{"formula": "CaScZn10", "sg": "Pmmm", "xc": "DFT-r2SCAN", "reflectivity at 450 nm [%]": 59, "reflectivity at 550 nm [%]": 55, "reflectivity at 633 nm [%]": 55, "reflectivity at 650 nm [%]": 54}